Q: What does r²SCAN give for La2Cu5Ga3 in Ibam?
A: The product of resistivity and electron mean free path along the least favourable axis is 17.8 ×10⁻¹⁶ Ω m².

Task: estimate the r²SCAN result for Gd2YMg3AuGa2 in Amm2.
Answer: magnitude of the Gd spin magnetic moment with spin-orbit coupling 7.16 μ_B

Task: estimate the rMS-RPBEl result for Ba3OSi in Pm-3m.
Answer: volume per atom 32 Å^3/atom

Task: estimate the r²SCAN result for Ba3Ga3Si in Imm2 (remark: metallic, and in good metals electrons carry most of the heat).
Answer: Pugh's ratio B/G 1.51, longitudinal sound velocity 3.45 km/s, transverse acoustic velocity 2.05 km/s, average acoustic velocity 2.26 km/s, ΘD 213 K and amorphous limit of the lattice thermal conductivity 0.42 W/m·K

Q: What does vdW-DF2 give for monoclinic Cu2GeS3 in Cc?
A: The second-order elastic constant C33 is 99.5 GPa, the second-order elastic constant C44 is 22.0 GPa and the second-order elastic constant C66 is 31.4 GPa.

Task: estimate the r²SCAN result for DyMoO4Br in P-1.
Answer: phononic thermal conductivity κph parallel to the crystallographic a axis at room temperature from the BTE at the r2SCAN level 0.90 W/m·K, lattice thermal conductivity along the b axis at room temperature (BTE, r2SCAN) 0.86 W/m·K, r2SCAN BTE lattice thermal conductivity along c at room temperature 0.90 W/m·K, phonon mean free path at which the normalized cumulative κL reaches 0.5 (BTE with r2SCAN, T = 300 K) 3.6 nm, r2SCAN-BTE orientationally averaged lattice thermal conductivity at room temperature in the isotopically pure limit 0.94 W/m·K and Γ_4ph/Γ_total of heat-carrying phonons at room temperature (r2SCAN, BTE) 34.1 %

Q: What does r²SCAN give for KO8TeV2 in C2/m?
A: The V 3d partial density of states at the Fermi level per eV per V atom is 0.38, the Te 5s partial density of states at the Fermi level per eV per Te atom is 0.53, the Te 5p partial density of states at the Fermi level per eV per Te atom is 0.008 and the O 2p partial density of states at the Fermi level per eV per O atom is 0.11.

Task: estimate the TASK result for ordered CdSe0.8Te0.2 in I4/mmm.
Answer: DOS within ~0.2 eV of EF 0.058 states/eV per atom